First-principles data

Ba3P3I2 (Pnma, no. 62) by r2SCAN+rVV10 (remark: metallic, and in good metals electrons carry most of the heat) -> Pugh's ratio B/G 1.79, speed of sound (longitudinal) 3.49 km/s, sound velocity v_T (shear mode) 1.98 km/s, average speed of sound 2.20 km/s, Θ_D 201 K, minimum lattice thermal conductivity 0.39 W/m-K
TiFeSi (Amm2, no. 38) by r2SCAN (remark: metallic, and in good metals electrons carry most of the heat) -> Pugh's ratio B/G 1.59, speed of sound (longitudinal) 7.25 km/s, sound velocity v_T (shear mode) 4.24 km/s, average speed of sound 4.70 km/s, Θ_D 593 K, minimum lattice thermal conductivity 1.6 W/m-K
Ti4VGa3 (I4/mcm, no. 140) by r2SCAN (remark: metallic, and in good metals electrons carry most of the heat) -> Pugh's ratio B/G 1.61, speed of sound (longitudinal) 6.26 km/s, sound velocity v_T (shear mode) 3.65 km/s, average speed of sound 4.05 km/s, Θ_D 480 K, minimum lattice thermal conductivity 1.2 W/m-K
C8H13NO6 (P2_1, no. 4) by r2SCAN+rVV10 -> Pugh's ratio B/G 2.26, speed of sound (longitudinal) 3.96 km/s, sound velocity v_T (shear mode) 2.09 km/s, average speed of sound 2.33 km/s, Θ_D 351 K, minimum lattice thermal conductivity 1.2 W/m-K
Sc8C3OS3 (R-3m, no. 166) by r2SCAN (remark: metallic, and in good metals electrons carry most of the heat) -> Pugh's ratio B/G 1.35, speed of sound (longitudinal) 8.30 km/s, sound velocity v_T (shear mode) 5.06 km/s, average speed of sound 5.59 km/s, Θ_D 668 K, minimum lattice thermal conductivity 1.6 W/m-K
Co5Ir (C2/m) by r2SCAN (remark: metallic, and in good metals electrons carry most of the heat) -> Pugh's ratio B/G 2.09, speed of sound (longitudinal) 5.53 km/s, sound velocity v_T (shear mode) 2.99 km/s, average speed of sound 3.34 km/s, Θ_D 438 K, minimum lattice thermal conductivity 1.2 W/m-K
Sc4As2TeSe (P2/m) by r2SCAN (remark: metallic, and in good metals electrons carry most of the heat) -> Pugh's ratio B/G 1.52, speed of sound (longitudinal) 5.50 km/s, sound velocity v_T (shear mode) 3.26 km/s, average speed of sound 3.61 km/s, Θ_D 385 K, minimum lattice thermal conductivity 0.86 W/m-K
La2YNi2B2N3 (I4/mmm) by r2SCAN (remark: metallic, and in good metals electrons carry most of the heat) -> Pugh's ratio B/G 2.25, speed of sound (longitudinal) 6.09 km/s, sound velocity v_T (shear mode) 3.22 km/s, average speed of sound 3.60 km/s, Θ_D 452 K, minimum lattice thermal conductivity 1.2 W/m-K
VMn3Ru4 (Pmmm, no. 47) by r2SCAN (remark: metallic, and in good metals electrons carry most of the heat) -> Pugh's ratio B/G 1.91, speed of sound (longitudinal) 6.19 km/s, sound velocity v_T (shear mode) 3.44 km/s, average speed of sound 3.83 km/s, Θ_D 480 K, minimum lattice thermal conductivity 1.3 W/m-K
Ca3Zr3WN8 (R-3m, no. 166) by r2SCAN -> Pugh's ratio B/G 1.37, speed of sound (longitudinal) 7.65 km/s, sound velocity v_T (shear mode) 4.65 km/s, average speed of sound 5.14 km/s, Θ_D 641 K, minimum lattice thermal conductivity 1.7 W/m-K
Sc2Mg7 (P-31m, no. 162) by r2SCAN (remark: metallic, and in good metals electrons carry most of the heat) -> Pugh's ratio B/G 1.67, speed of sound (longitudinal) 6.06 km/s, sound velocity v_T (shear mode) 3.50 km/s, average speed of sound 3.88 km/s, Θ_D 405 K, minimum lattice thermal conductivity 0.89 W/m-K
CoCr2GeO6 (R3, no. 146) by r2SCAN+U -> Pugh's ratio B/G 2.03, speed of sound (longitudinal) 8.07 km/s, sound velocity v_T (shear mode) 4.40 km/s, average speed of sound 4.91 km/s, Θ_D 683 K, minimum lattice thermal conductivity 2.1 W/m-K
DyOsB4 (Pbam, no. 55) by r2SCAN (remark: metallic, and in good metals electrons carry most of the heat) -> Pugh's ratio B/G 1.26, speed of sound (longitudinal) 6.88 km/s, sound velocity v_T (shear mode) 4.27 km/s, average speed of sound 4.70 km/s, Θ_D 646 K, minimum lattice thermal conductivity 1.8 W/m-K
CuCo3Sn2S8 (Imm2, no. 44) by r2SCAN (remark: metallic, and in good metals electrons carry most of the heat) -> Pugh's ratio B/G 1.81, speed of sound (longitudinal) 5.64 km/s, sound velocity v_T (shear mode) 3.18 km/s, average speed of sound 3.54 km/s, Θ_D 404 K, minimum lattice thermal conductivity 0.98 W/m-K
Mg5HfPt6 (Cmmm, no. 65) by r2SCAN (remark: metallic, and in good metals electrons carry most of the heat) -> Pugh's ratio B/G 2.30, speed of sound (longitudinal) 4.22 km/s, sound velocity v_T (shear mode) 2.21 km/s, average speed of sound 2.48 km/s, Θ_D 293 K, minimum lattice thermal conductivity 0.76 W/m-K
ZrMn4Al (F-43m, no. 216) by r2SCAN (remark: metallic, and in good metals electrons carry most of the heat) -> Pugh's ratio B/G 0.76, speed of sound (longitudinal) 4.73 km/s, sound velocity v_T (shear mode) 3.27 km/s, average speed of sound 3.55 km/s, Θ_D 430 K, minimum lattice thermal conductivity 1.0 W/m-K
BaSrMgP2 (Cmc21) by r2SCAN+rVV10 -> Pugh's ratio B/G 1.56, speed of sound (longitudinal) 4.80 km/s, sound velocity v_T (shear mode) 2.82 km/s, average speed of sound 3.13 km/s, Θ_D 306 K, minimum lattice thermal conductivity 0.63 W/m-K
La8GeSe3S4 (R-3m, no. 166) by r2SCAN+rVV10 (remark: metallic, and in good metals electrons carry most of the heat) -> Pugh's ratio B/G 1.85, speed of sound (longitudinal) 4.75 km/s, sound velocity v_T (shear mode) 2.66 km/s, average speed of sound 2.96 km/s, Θ_D 294 K, minimum lattice thermal conductivity 0.62 W/m-K
Na4Al3Si3O12 (P-43n, no. 218) by r2SCAN -> Pugh's ratio B/G 1.02, speed of sound (longitudinal) 5.75 km/s, sound velocity v_T (shear mode) 3.75 km/s, average speed of sound 4.11 km/s, Θ_D 487 K, minimum lattice thermal conductivity 1.2 W/m-K
ScMnCuSi2 (I-4m2) by r2SCAN (remark: metallic, and in good metals electrons carry most of the heat) -> Pugh's ratio B/G 1.87, speed of sound (longitudinal) 6.33 km/s, sound velocity v_T (shear mode) 3.54 km/s, average speed of sound 3.94 km/s, Θ_D 475 K, minimum lattice thermal conductivity 1.2 W/m-K
CuMnPdO4 (Imma) by r2SCAN+U -> Pugh's ratio B/G 3.39, speed of sound (longitudinal) 6.06 km/s, sound velocity v_T (shear mode) 2.79 km/s, average speed of sound 3.14 km/s, Θ_D 421 K, minimum lattice thermal conductivity 1.3 W/m-K
Y5Cu3 (P4/mmm) by r2SCAN (remark: metallic, and in good metals electrons carry most of the heat) -> Pugh's ratio B/G 1.92, speed of sound (longitudinal) 4.27 km/s, sound velocity v_T (shear mode) 2.37 km/s, average speed of sound 2.64 km/s, Θ_D 272 K, minimum lattice thermal conductivity 0.60 W/m-K
Sr2Ag3Ga (Pmm2) by r2SCAN (remark: metallic, and in good metals electrons carry most of the heat) -> Pugh's ratio B/G 2.80, speed of sound (longitudinal) 3.21 km/s, sound velocity v_T (shear mode) 1.58 km/s, average speed of sound 1.77 km/s, Θ_D 177 K, minimum lattice thermal conductivity 0.40 W/m-K
SnGeSi2 (I-42d) by r2SCAN -> Pugh's ratio B/G 1.41, speed of sound (longitudinal) 5.76 km/s, sound velocity v_T (shear mode) 3.47 km/s, average speed of sound 3.84 km/s, Θ_D 396 K, minimum lattice thermal conductivity 0.85 W/m-K